Q: What does r2SCAN+U+rVV10 give for Tl2VBrCl5 (Imm2)?
A: The unit cell volume is 463.7 Å³, the number of atoms in the cell is 18 and the volume per atom is 25.76 Å³.

Q: What does r2SCAN give for BiTi3 (Cmcm, No. 63)?
A: The unit cell volume (Z = 4) is 300.2 Å³.

Task: estimate the r2SCAN+rVV10 result for C7H3Br2NO5 (P21/c, No. 14).
Answer: unit cell volume 892.8 Å³ and number of atoms in the cell 72

Q: What does PET-OMat-S+D3(BJ) (machine-learned potential) give for ordered AlAs0.25P0.75 (P-43m, No. 215)?
A: The unit cell volume is 166.8 Å³ and the number of atoms in the cell is 8.

Task: estimate the rev-vdW-DF2 result for 2H-MoSSe.
Answer: unit cell volume (6 atoms) 114.5 Å³ and volume per atom 19.08 Å³

Task: estimate the r2SCAN result for KCs2AsI6 (Fm-3m, No. 225).
Answer: unit cell volume (40 atoms) 1899 Å³

Task: estimate the r2SCAN result for Ca2N (dicalcium nitride) (Fd-3m, No. 227).
Answer: unit cell volume 1105 Å³ and number of formula units Z 16

Task: estimate the r2SCAN result for CdCaGe (P-62m, No. 189).
Answer: unit cell volume 206.6 Å³ and number of formula units Z 3

Q: What does PBEsol give for Al2Zn2Li (P4/nmm, No. 129)?
A: The unit cell volume (Z = 2) is 173.4 Å³.

Task: estimate the r2SCAN result for ScRh2Si (I4/mmm).
Answer: unit cell volume (8 atoms) 114.5 Å³ and volume per atom 14.32 Å³

Task: estimate the HSE06 result for AlV7 (Cmmm, No. 65).
Answer: unit cell volume (Z = 2) 213.2 Å³ and volume per atom 13.33 Å³

Q: What does r2SCAN give for Ti3LiN4 (Pm-3m, No. 221)?
A: The unit cell volume is 72.64 Å³ and the number of formula units Z is 1.

Q: What does PBEsol give for Ti2Zr2HfN5 (R-3m, No. 166)?
A: The unit cell volume (hexagonal axes) is 322.2 Å³ and the number of formula units Z is 3.

Task: estimate the SCAN result for AgTi2 (I4/mmm, No. 139).
Answer: unit cell volume (Z = 2) 101.3 Å³

Q: What does r2SCAN give for RuEuO4 (Pbcn, No. 60)?
A: The unit cell volume is 324.5 Å³, the number of atoms in the cell is 24 and the volume per atom is 13.52 Å³.

Task: estimate the PBEsol result for NaBiS2 (sodium bismuth sulfide) (R-3m, No. 166).
Answer: unit cell volume (hexagonal axes, 12 atoms) 281.5 Å³ and volume per atom 23.46 Å³